Calculated properties

ferroelectric LiTaO3 (R3c) by PBE -> unit-cell volume (hexagonal axes) 325.2 Å³, number of atoms in the cell 30
Ta3N5 (Cmcm) by HSE06 -> volume of the conventional unit cell 407.0 Å³, number of formula units Z 4
RhCu$_2$ (Cmcm, orthorhombic) by PBEsol -> volume of the conventional unit cell (12 atoms) 146.8 Å³
Pt (Fm-3m) by PW91 -> unit cell volume (4 atoms) 62.82 Å³
In$_4$BiSb$_3$ (I4mm, tetragonal) by HSE06 -> conventional cell volume 471.7 Å³, number of formula units Z 2
Co$_4$Sc$_3$Cr$_2$V$_3$O$_{16}$ (P2$_1$, monoclinic) by r²SCAN -> unit cell volume (56 atoms) 609.8 Å³, volume per atom 10.89 Å³
Nb$_2$IrAl$_3$ (P6$_3$/mmc, hexagonal) by LDA -> volume of the conventional unit cell 180.2 Å³, number of atoms in the cell 12
Mn$_7$As$_{10}$O$_{18}$Br$_8$ (P$\bar{1}$, triclinic) by r²SCAN+U+rVV10 -> cell volume (Z = 1) 784.3 Å³